* Al3As2Sb in P3m1, trigonal: r2SCAN formation enthalpy -0.47 eV per atom
* Ga3Al2NP4, (010)-oriented film, ≈8-Å-thick layer with the outermost P substituted by As, indices in the ordered crystal's lattice basis: HSEsol calculated smallest direct gap 2.229 eV
* TiTaMoCo in P4mm, tetragonal: r2SCAN closest Ta–Co contact distance 2.68 angstrom, closest Ti–Co contact distance 2.69 angstrom, closest Ti–Mo contact distance 2.70 angstrom
* rock-salt YN in Fm-3m: r2SCAN Y-projected mean phonon frequency 187 cm⁻¹, N-projected mean phonon frequency 405 cm⁻¹
* FeRh2Cu in P4/mmm, tetragonal: r2SCAN total magnetic moment per atom 0.00 μ_B/atom
* Zr3C2Bi in P6_3/mmc, hexagonal: r2SCAN density of states at the Fermi energy 0.32 per eV per atom
* amorphous Si59Ta28Al13 oxynitride with 24% N: r2SCAN (remark: a learned potential made the glass) formation energy per atom (ΔEf) -2.405 eV per atom
* RbLi2VO4 in I-42m, tetragonal, in the KLi2VO4 lattice: HSE06+BSE binding energy of the first direct exciton 2.421 eV, E_opt (first bright exciton) 3.643 eV, n(589 nm) with excitonic effects 1.876
* CuBeGaSe3 in Cm, monoclinic: HSE06 + SOC thermoelectric power of the undoped crystal along its lowest-resistivity direction at 900 K -206 uV/K, zero-doping Seebeck coefficient at 900 K in the second most conductive principal direction -756 uV/K, Seebeck coefficient α without doping (third most conductive axis, T = 900 K) -1017 uV/K
* amorphous Ge19Se81: r2SCAN+rVV10 (remark: a learned potential made the glass) constant-volume specific heat (harmonic approximation, 100 K) 0.220 kJ/(kg K), constant-volume specific heat (harmonic approximation, 150 K) 0.263 kJ/(kg K), constant-volume specific heat (harmonic approximation, 200 K) 0.285 kJ/(kg K), constant-volume specific heat (harmonic approximation, 250 K) 0.296 kJ/(kg K), constant-volume specific heat (harmonic approximation, 300 K) 0.303 kJ/(kg K), constant-volume specific heat (harmonic approximation, 400 K) 0.311 kJ/(kg K)
* NbO(AsO4) in P4/n, tetragonal, vacancy on the As sublattice (V_As): HSE06 (-3/-5) CTL above the VBM 3.25 eV, (-3/-5) CTL below the CBM 1.59 eV
* ZrNb4Mo in C2/m, monoclinic: r2SCAN ⟨V_Bader⟩(Zr) 15.2 Å^3, ⟨V_Bader⟩(Nb) 18.4 Å^3, ⟨V_Bader⟩(Mo) 20.7 Å^3
* Y2RhIrB2N2 in P-4m2, tetragonal: r2SCAN elastic tensor component C11 300 GPa, elastic tensor component C12 144 GPa, elastic tensor component C13 163 GPa, elastic tensor component C33 384 GPa, elastic tensor component C44 103 GPa, elastic tensor component C66 142 GPa
* Cu3NbSe3S in R3m, rhombohedral, calculated at 300 K: r2SCAN lattice contribution to the thermal conductivity parallel to a 5.1 W/(m K), lattice thermal conductivity along the b axis 5.1 W/(m K), κL,c 5.0 W/(m K)
* IrSiSe (001) surface in P2_1/c, monoclinic, top layer Se, then Si: r2SCAN surface energy per unit area 1.29 J/m2
* Cd(CH4N2S)2(SCN)2·2H2O in P-1, triclinic, positive charge carriers (holes): r2SCAN + SOC (remark: The holes are so heavy that they may hop rather than move in bands, which the calculation assumes) maximum PF/τ at 300 K 4.7 ×10¹⁰ W/(m K² s), maximum PF/τ at 600 K 3.7 ×10¹⁰ W/(m K² s), maximum PF/τ at 900 K 3.2 ×10¹⁰ W/(m K² s)
* tetragonal lead(II) titanate, Ti 2p, reference: titanium, in space group 194: r2SCAN binding energy below the valence band edge 455.76 eV, core-level shift 1.96 eV, core-level shift in the initial-state approximation 0.16 eV, BE shift due to core-hole screening 1.80 eV
* Y2FeCoSi2 in P-4m2, tetragonal: r2SCAN real part of the dielectric constant at a wavelength of 633 nm -1.4, optical dielectric constant (imaginary part, 633 nm) 12
* KZr2(PO4)3 in R-3c: r2SCAN elastic tensor component C11 184 GPa, elastic tensor component C12 95.0 GPa, elastic tensor component C13 97.7 GPa, elastic tensor component C33 163 GPa, elastic tensor component C44 67.6 GPa, elastic tensor component C14 -14.2 GPa
* La2IrGa2 in C2/m: r2SCAN formation enthalpy -0.77 eV per atom
* BeSe in P4/nmm: r2SCAN+D3(BJ) lowest ω_opt(Γ) (< 0 if imaginary) 138.0 cm⁻¹, direction-averaged lattice contribution to the thermal conductivity at 300 K 33.41 W/(m K), κL perpendicular to c at 300 K 48.74 W/(m K), lattice thermal conductivity parallel to c (300 K) 2.750 W/(m K), isotopically pure lattice thermal conductivity κ_pure at 300 K, averaged over x, y and z 37.06 W/(m K)
* Ba2CdO3 in I4/mmm, on the lattice of Sr2CdO3: PBEsol calculated Eg 1.68 eV
* wurtz-stannite AgCd2GaS4: HSE06 formation enthalpy -0.71 eV per atom
* rutile TiO2 in P42/mnm, Mg on Ti's site next to Nb on Ti's site: HSE06 (remark: sensitive to the host's soft mode; the host may rearrange around Mg_Ti–Nb_Ti(+1); shallow levels aren't counted) highest stable charge state q_max 1 e